r²SCAN gives the (110) surface of zinc-blende MgSe (space group F-43m) a surface IP of 6.45 eV.